| Compound | Space group | Method | Remark | Magnetic moment per formula unit [μB] |
|---|---|---|---|---|
| rhombohedral Na$_{5}$Si(PO$_{4}$)$_{3}$ | R3c | PBEsol | - | 0.00 |
| hexagonal ZnTiSn | P6$_{3}$/mmc | PBEsol | another spin order may be lower | 0.81 |
| orthorhombic CaV$_{2}$O$_{4}$ | C222$_{1}$ | r²SCAN+U | - | 0.00 |
| cubic Laves phase LaNi$_{2}$ | - | r2SCAN | - | 0.00 |
| monoclinic Ba$_{2}$BiTaO$_{6}$ | - | r²SCANh | - | 0.00 |
| demicheleite-(I) (BiSI) | Pnma | rev-vdW-DF2 | - | 0.00 |
| cubic U$_{4}$N$_{7}$ | Fd-3m | r²SCAN+rVV10 | - | 3.00 |
| HgGeTe | P3m1 | HSE06+D3 | - | 0.00 |
| orthorhombic Ba$_{2}$BiInS$_{5}$ | Cmc2$_{1}$ | r²SCAN+rVV10 | - | 0.00 |
| tetragonal Rh$_{2}$Cu$_{3}$Ni$_{3}$Pd$_{4}$ | I4/mmm | r2SCAN | another spin order may be lower | 5.18 |
| Pr6OsO12 | R-3 | r2SCAN | 4f moments left out; the magnetic order is undecided | 2.00 |
| tetragonal FeAu$_{8}$ | I4/mmm | rMS-RPBEl | other calculations of this phase find no net moment | 3.22 |
| monoclinic Mg$_{2}$PaN$_{3}$ | C2/m | r2SCAN | - | 0.00 |
| monoclinic InVO$_{3}$ | C2 | r²SCAN+U | the magnetic order is undecided | 1.5 |
| rhombohedral TiSnO$_{3}$ | R-3c | r2SCAN | - | 0.00 |
| cubic BaZn$_{2}$ | Fd-3m | r²SCAN+rVV10 | - | 0.00 |
| rhombohedral BaBiPo$_{8}$ | R-3m | r²SCAN+rVV10 | - | 0.00 |
| AlSiP3 | Pnma | r2SCAN | - | 0.00 |
| rhombohedral Y$_{17}$Zr$_{20}$N$_{40}$ | R3m | r2SCAN | - | 0.00 |
| Sc4SbO4(AsO4)3 | P-4m2 | r2SCAN | - | 0.00 |
| tetragonal InAlP$_{2}$ | P-4m2 | HSE06 | - | 0.00 |
| triclinic Al$_{11}$O$_{15}$N | P1 | r²SCAN+rVV10 | - | 0.00 |
| beta-MnS | F-43m | PBE | - | 0.00 |
| cubic Gd$_{3}$ScC | Pm-3m | TM | another spin order may be lower | 23.35 |